Computed values

compound  space group  functional  result
SrCa2SbO6  P1  r2SCAN  shear modulus 45.4 GPa; Young's modulus 119 GPa; Poisson ratio 0.31; density 4.35 g/cm³; hydrostatic bulk modulus 98.9 GPa; universal anisotropy index 0.42
TiGeO<sub>4</sub>  P-42<sub>1</sub>m  r2SCAN  shear modulus 131 GPa; Young's modulus 333 GPa
Sc<sub>9</sub>Al<sub>3</sub>O<sub>2</sub>  P-3m1  PBEsol  shear modulus 57 GPa; Young's modulus 143 GPa
Fe3In2S2  R-3m  r2SCAN  shear modulus 42.0 GPa; Young's modulus 102 GPa; Poisson ratio 0.21; density 6.40 g/cm³; hydrostatic bulk modulus 56.4 GPa; universal anisotropy index 0.32
DyAgSi  P-62m  r2SCAN  shear modulus 60.0 GPa; Young's modulus 149 GPa; Poisson ratio 0.24; density 8.34 g/cm³; hydrostatic bulk modulus 96.5 GPa; universal anisotropy index 0.14
CoZn<sub>2</sub>  Cmcm  r2SCAN  shear modulus 53.1 GPa; Young's modulus 141 GPa; Poisson ratio 0.33; density 8.47 g/cm³; hydrostatic bulk modulus 134 GPa; universal anisotropy index 1.8
LaAu<sub>2</sub>Zn<sub>5</sub>  Immm  r2SCAN  shear modulus 23.1 GPa; Young's modulus 63.9 GPa; Poisson ratio 0.38; density 9.56 g/cm³; hydrostatic bulk modulus 89.6 GPa; universal anisotropy index 1.4
SrRh2(SeO3)4  P2/m  r2SCAN  shear modulus 34.7 GPa; Young's modulus 88.3 GPa; Poisson ratio 0.27; density 5.01 g/cm³; hydrostatic bulk modulus 60.4 GPa; universal anisotropy index 0.81
FeSi<sub>64</sub>  P-43m  r2SCAN  shear modulus 67.2 GPa; Young's modulus 164 GPa; Poisson ratio 0.22; density 2.38 g/cm³; hydrostatic bulk modulus 97.5 GPa; universal anisotropy index 0.21
BaIrGa<sub>2</sub>  P6<sub>3</sub>/mmc  r2SCAN  shear modulus 30.9 GPa; Young's modulus 81.5 GPa; Poisson ratio 0.32; density 8.24 g/cm³; hydrostatic bulk modulus 72.2 GPa; universal anisotropy index 0.46
C<sub>5</sub>H<sub>18</sub>N<sub>2</sub>O<sub>21</sub>Se<sub>6</sub>V<sub>3</sub>  P1  r2SCAN+U+rVV10  shear modulus 15.5 GPa; Young's modulus 40.1 GPa; Poisson ratio 0.29; density 3.05 g/cm³; hydrostatic bulk modulus 31.9 GPa; universal anisotropy index 1.3
CuMgF<sub>6</sub>  R-3  r2SCAN  shear modulus 32.2 GPa; Young's modulus 76.7 GPa; Poisson ratio 0.19; density 3.71 g/cm³; hydrostatic bulk modulus 37.5 GPa; universal anisotropy index 3.0